Calculated properties

| Crystal | Symmetry | System | Method | Remark | Result |
|---|---|---|---|---|---|
| Ti2Nb4Mo8AlAg | C2/m | - | MACE-MPA-0 (machine-learned potential) | - | volume 17 Å³ per atom |
| La2Cu5Ge3 | Ibam | - | r²SCAN | - | width of hyperbolic range 0.00 eV; mean interband ε2 from 800 to 2500 nm 37 |
| Au(110)/monolayer PdS₂ | - | - | r²SCAN+rVV10 | - | unrelaxed work of separation 0.835 J/m²; spacing 2.309 Å; work function of the contact 5.011 eV; change of vacuum level on adding the sheet -0.467 eV |
| ZnAl₂Se₂S₂ | C2, no. 5 | - | r²SCAN | - | shear modulus 29.4 GPa; Young's modulus 73.3 GPa; Poisson ratio 0.25; density 3.59 g/cm³; hydrostatic bulk modulus 48.2 GPa; universal anisotropy index 0.95 |
| Y₂Rh₂Al | Immm, no. 71 | - | r²SCAN | metallic, and in good metals electrons carry most of the heat | bulk over shear modulus 3.23; longitudinal sound speed 4.82 km/s; transverse sound speed 2.26 km/s; mean sound speed 2.54 km/s; Debye temperature 278 K; minimum lattice thermal conductivity 0.70 W/(m K) |
| La2CoRhSi4 | Amm2 | - | r²SCAN | - | nearest neighbours (Co–Si) 2.34 Å; nearest neighbours (Rh–Si) 2.34 Å; nearest neighbours (Si–Si) 2.41 Å; nearest neighbours (La–Si) 3.17 Å |
| CuMn₃Cl₈ | C2/m, no. 12 | - | r²SCAN+U+rVV10 | - | mean Bader charge (Cu) 1.04 e; mean Bader charge (Mn) 1.45 e; mean Bader charge (Cl) -0.67 e |
| IrPd₂NiSi₄ | Pm, no. 6 | - | LDA | - | density of states within about 0.4 eV of the Fermi level 0.252 states/eV per atom |
| MgTl₂SiTe₄ | I4̄2m, no. 121 | - | HSE06 | - | calculated band gap 1.1 eV |
| lutetium tantalate (LuTaO₄) | I4₁/amd, no. 141 | - | DD-PBE0 | - | calculated smallest direct gap 6.669 eV; median energy of the optical transitions 11.18 eV |
| Cd2Te3Br4 | P-3m1 | - | r²SCAN+D4 | - | formation energy -0.7 eV per atom |
| Ba₂Au₃ZnGa₄ | P4̄m2, no. 115 | - | r²SCAN | - | formation energy -0.6 eV per atom |
| Cd3SnSe4 | I-42m | - | LDA | - | lowest optical phonon at the zone centre (negative if imaginary) 30.09 cm⁻¹ |
| TaVMo₂B₄ | Amm2, no. 38 | - | r²SCAN | - | mean Bader charge (Ta) 1.34 e; mean Bader charge (V) 1.16 e; mean Bader charge (Mo) 0.59 e; mean Bader charge (B) -0.92 e |
| Sc₃ZnO (1 1 0) | Pm3̄m, no. 221 | top layer a half-occupied layer of Sc, then ScZnO | r²SCAN | - | outer atoms move out from slab middle (Sc) -0.35 Å |
| Sc₃Ru₃GeP₂ | P6̄2m, no. 189 | - | r²SCAN | - | elastic constant (C11) 319 GPa; elastic constant (C12) 107 GPa; elastic constant (C13) 120 GPa; elastic constant (C33) 284 GPa; elastic constant (C44) 98.3 GPa |